{"formula": "non-crystalline C35H34Si31 (mass density 2.326 g cm⁻³)", "xc": "r2SCAN+rVV10", "remark": "a learned potential made the glass", "isochoric specific heat capacity from harmonic phonons at 500 K [J g⁻¹ K⁻¹]": 1.25, "isochoric specific heat capacity from harmonic phonons at 600 K [J g⁻¹ K⁻¹]": 1.36}
{"formula": "La3Ir2Ga4", "sg": "C2/m", "xc": "r2SCAN meta-GGA", "ε_2^inter(0.5 eV)": 57, "ε_2^inter(0.75 eV)": 44, "ε_2^inter(1 eV)": 37, "ε_2^inter(1.25 eV)": 26, "ε_2^inter(1.5 eV)": 24, "ε_2^inter(2 eV)": 17}
{"formula": "Ag2CuAl9", "sg": "P-3", "case": "neutral Ag interstitial, 36-atom cell, from the pure elements", "xc": "DFT (PBEsol)", "E_form [eV]": 0.69}
{"formula": "Sc4Ga3Sn", "sg": "Imm2", "xc": "r2SCAN meta-GGA", "volume-specific absorption cross-section σ_abs/V of a small sphere in H₂O (400–700 nm) [μm²/μm³]": 18, "volume-specific absorption cross-section σ_abs/V of a small sphere in H₂O (700–1350 nm) [μm²/μm³]": 5.6}